First-principles data

[revTPSS] Ni2AuAgIn2 intermetallic [Amm2] (remark: doubtful: it includes the strain energy of another functional's geometry): E_f = 0.0 eV atom⁻¹
[r²SCAN] Sc2Ni2Sn3 intermetallic [Cmcm]: total DOS at the Fermi energy calculated with SOC = 0.51 per eV per atom
[r2SCAN+rVV10] NaLiB2N2H10 [P-1]: E_f = -0.4 eV atom⁻¹
[r²SCAN] Ca3Al3NbSi2O14 [P321]: elastic stiffness constant C11 = 163 GPa, elastic stiffness constant C12 = 73.7 GPa, elastic stiffness constant C13 = 80.1 GPa, elastic stiffness constant C33 = 240 GPa, elastic stiffness constant C44 = 50.4 GPa, elastic stiffness constant C14 = -1.7 GPa
[r2SCAN + SOC] TaV2Se4S2 [P3m1]: local orbital moment on Ta for spin quantisation along the c axis = 0.004 μB
[r²SCAN] HfCuZnSn intermetallic [Pmmm]: mean Bader basin volume V_Bader of Hf = 15.0 Å^3, mean Bader basin volume V_Bader of Cu = 15.8 Å^3, mean Bader basin volume V_Bader of Zn = 15.9 Å^3, mean Bader basin volume V_Bader of Sn = 22.1 Å^3
[r²SCAN] Sc5ZrRu6 intermetallic [Immm]: σ_abs/V for a small spherical nanoparticle in water at λ = 400–700 nm = 13 μm²/μm³, σ_abs/V for a small spherical nanoparticle in water at λ = 700–1350 nm = 10 μm²/μm³
[r2SCAN + SOC] PtHBr [Ama2]: valence-band spin-splitting energy = 310 meV, spin-orbit-induced spin splitting in the conduction band = 260 meV
[r2SCAN+U] SrMgNi(PO4)2 [P-1]: bulk/shear modulus ratio = 1.84, v_l = 6.00 km/s, transverse wave speed c_T = 3.37 km/s, mean sound speed = 3.75 km/s, T_D = 492 K, minimum lattice contribution to the thermal conductivity = 1.4 W/(m K)
[HSE] KCu3O(SO4)2Cl [Pnma]: largest sphere-integrated Cu moment magnitude = 0.75 μB, largest sphere-integrated O moment magnitude = 0.18 μB, largest sphere-integrated Cl moment magnitude = 0.12 μB
[r²SCAN] LaRuCo2 intermetallic [C2/m]: a-axis length = 7.231 Å, b = 4.175 Å, lattice constant c = 5.581 Å, ρ_calc = 7.822 g/cm^3, average nearest-neighbour interatomic distance = 2.530 Å, mean interatomic distance between ruthenium and its 6 nearest neighbouring atoms = 2.430 Å
[r2SCAN shifted to the HSE06 gap] europium copper fluoride EuCuF6 [R-3]: E_onset (direct absorption, α = 1/μm) = 3.95 eV, calculated E_onset − E_g = 0.07 eV, E_onset (direct absorption, α = 10/μm) = 4.33 eV, direct contribution to the absorption coefficient at 589 nm = 0.00 per μm, photovoltaic efficiency limit of a 0.5 μm film from direct optical transitions = 0.0 %